Simulation summary

formula; symmetry; system; functional; lowest optical phonon at the zone centre (negative if imaginary) [cm⁻¹]
orthorhombic nickel monosilicide; Pnma; +2% uniaxial strain along [100], other dimensions held; PBEsol; 156.8